DFT results

Ga₂SSeTe (Cc) / r2SCAN+rVV10 / mean atomic volume 26 Å³ per atom
GeSi₅ (P3m1), -2.25% (0001) biaxial strain / SCAN+rVV10 / mean atomic volume 20 Å³ per atom
NiPd₂PtSi₂ (P-4m2), 1/1 superlattice / GGA-PBEsol / mean atomic volume 14 Å³ per atom
Ga₂PdPtTi₂ (P-6m2), under 4 GPa / r2SCAN-L / mean atomic volume 15 Å³ per atom
ScPtCuZn (F-43m) / MACE-MPA-0 (machine-learned potential) / mean atomic volume 16 Å³ per atom
Al₃Ru₄W (I4/mmm), uniaxial [100] strain of -1.5% / r2SCAN+D3(BJ) / mean atomic volume 13 Å³ per atom
B₂NRh₂Sr (I4/mmm) / optPBE-vdW / mean atomic volume 13 Å³ per atom
Ba₂O₆PSb (Fm-3m) / GGA-PBEsol / mean atomic volume 13 Å³ per atom